Task: estimate the r2SCAN result for ZnCuHf<sub>4</sub> (P4/mmm, #123).
Answer: average Cu Bader charge -1.26 e and average Zn Bader charge -1.14 e

Q: What does r2SCAN+rVV10 give for WCl6 (P-3m1)?
A: The average W Bader charge is 2.51 e and the average Cl Bader charge is -0.42 e.

Q: What does r2SCAN give for CuPd<sub>3</sub>La<sub>2</sub>Sb<sub>4</sub> (P-4m2, #115)?
A: The average La Bader charge is 1.60 e, the average Pd Bader charge is -0.76 e, the average Cu Bader charge is -0.11 e and the average Sb Bader charge is -0.21 e.

Task: estimate the r2SCAN+rVV10 result for Tl$_{2}$AgPbBr$_{5}$ (Cmc2$_{1}$, #36).
Answer: average Tl Bader charge 0.70 e, average Ag Bader charge 0.47 e, average Pb Bader charge 1.19 e and average Br Bader charge -0.61 e